{"formula": "Cs3Hg3P2", "sg": "R-3m, #166", "xc": "PBEsol", "cell volume V (hexagonal axes) [Å³]": 758.4, "number of formula units Z": 3, "volume per atom [Å³]": 31.60}
{"formula": "Nb2CS MAX phase", "xc": "PET-OMat-S (machine-learned potential)", "cell volume V [Å³]": 112.1, "number of atoms in the cell": 8}
{"formula": "calcium difluoride", "sg": "Fm-3m, #225", "xc": "r2SCAN", "unit cell volume [Å³]": 162.0, "number of formula units Z": 4}
{"formula": "Zn3SeTe2", "sg": "Imm2, #44", "xc": "r2SCAN", "unit cell volume (Z = 2) [Å³]": 318.3}
{"formula": "SnPb2STe2", "sg": "P-3m1", "xc": "r2SCAN", "cell volume (Z = 1) [Å³]": 186.7, "volume per atom [Å³]": 31.12}
{"formula": "Rb3Au3Sb2", "sg": "R-3m, #166", "xc": "r2SCAN+rVV10", "cell volume (hexagonal axes) [Å³]": 774.0, "number of atoms in the cell": 24}
{"formula": "WNbS3Se", "sg": "P3m1, #156", "xc": "PBE+D3(BJ)", "cell volume V (Z = 1) [Å³]": 111.8}
{"formula": "SnPb5S2Se4", "sg": "C2/m, #12", "xc": "r2SCAN", "unit cell volume [Å³]": 675.6, "number of formula units Z": 2}
{"formula": "CaCu2InS4", "sg": "I-42m, #121", "xc": "HSEsol", "cell volume [Å³]": 309.1, "number of atoms in the cell": 16, "volume per atom [Å³]": 19.32}
{"formula": "α-anhydrous magnesium chloride", "sg": "R-3m, #166", "xc": "PET-OMat-S+D3(BJ) (machine-learned potential)", "cell volume V (hexagonal axes) [Å³]": 198.4, "number of formula units Z": 3, "volume per atom [Å³]": 22.05}
{"formula": "RbB2F7", "sg": "Imm2, #44", "xc": "r2SCAN+rVV10", "unit cell volume [Å³]": 322.6, "number of atoms in the cell": 20}
{"formula": "aluminium oxide", "sg": "C2/c, #15", "xc": "r2SCAN", "cell volume [Å³]": 231.3, "number of formula units Z": 4, "volume per atom [Å³]": 11.56}
{"formula": "SrCdGe", "sg": "P-6m2, #187", "xc": "PET-OMat-S (machine-learned potential)", "volume of the unit cell [Å³]": 85.05, "number of formula units Z": 1}
{"formula": "Cs4Au2SbP", "sg": "Amm2", "xc": "PBEsol", "volume of the unit cell [Å³]": 591.5, "number of formula units Z": 2}
{"formula": "Mg4Se3S", "sg": "P-43m, #215", "xc": "r2SCAN", "unit cell volume [Å³]": 202.8, "number of atoms in the cell": 8}
{"formula": "rutile NbO2", "sg": "P42/mnm", "xc": "SevenNet-0 (machine-learned potential)", "unit cell volume (6 atoms) [Å³]": 73.31, "volume per atom [Å³]": 12.22}
{"formula": "CdSbP", "sg": "P1, #1", "xc": "MACE-MPA-0 (machine-learned potential)", "conventional cell volume (6 atoms) [Å³]": 167.5}
{"formula": "CoPt2Ni", "sg": "R-3m, #166", "xc": "r2SCAN", "unit cell volume (hexagonal axes) [Å³]": 160.7, "number of atoms in the cell": 12}
{"formula": "RbGd2F7", "sg": "C2/c, #15", "xc": "PBE", "unit cell volume [Å³]": 675.2, "number of formula units Z": 4}
{"formula": "stishovite (SiO2)", "sg": "P42/mnm", "xc": "r2SCAN", "unit cell volume [Å³]": 46.75, "number of atoms in the cell": 6}
{"formula": "In2GaN3", "sg": "P-3m1, #164", "xc": "PBE", "cell volume [Å³]": 71.27, "number of formula units Z": 1}
{"formula": "AsGaY2N4", "sg": "Pm, #6", "xc": "MACE-MPA-0 (machine-learned potential)", "volume of the unit cell (Z = 1) [Å³]": 127.7, "volume per atom [Å³]": 15.96}
{"formula": "Pd4SiGe3", "sg": "P21/m, #11", "xc": "CHGNet 0.3.0 (machine-learned potential)", "unit cell volume [Å³]": 259.5, "number of formula units Z": 2}
{"formula": "CaIrGa", "sg": "Pnma, #62", "xc": "r2SCAN", "conventional cell volume (12 atoms) [Å³]": 230.0}
{"formula": "GeSi2", "sg": "P2/m, #10", "xc": "PET-MAD-S 1.6 (machine-learned potential)", "unit cell volume (12 atoms) [Å³]": 251.6}
{"formula": "SrSbAs", "sg": "Cmcm, #63", "xc": "PBEsol", "unit cell volume (12 atoms) [Å³]": 334.6}
{"formula": "TlSr2MoReTcO12", "sg": "C2/c", "xc": "r2SCAN", "volume of the unit cell [Å³]": 1125, "number of atoms in the cell": 72}
{"formula": "BaTl4As2", "sg": "Cmmm", "xc": "r2SCAN+rVV10", "volume of the conventional unit cell (14 atoms) [Å³]": 413.0, "volume per atom [Å³]": 29.50}
{"formula": "silver bismuthate", "sg": "R-3, #148", "xc": "PET-OMat-S (machine-learned potential)", "volume of the unit cell (hexagonal axes) [Å³]": 462.8, "number of formula units Z": 6}
{"formula": "Co2AlB2", "sg": "Cmmm, #65", "xc": "r2SCAN", "volume of the unit cell [Å³]": 88.40, "number of atoms in the cell": 10}
{"formula": "LuCu4", "sg": "I4/m, #87", "xc": "BEEF-vdW", "volume of the unit cell [Å³]": 152.1, "number of formula units Z": 2}
{"formula": "TiMoPdSi3", "sg": "Amm2, #38", "xc": "PBEsol", "unit-cell volume [Å³]": 176.1, "number of atoms in the cell": 12, "volume per atom [Å³]": 14.67}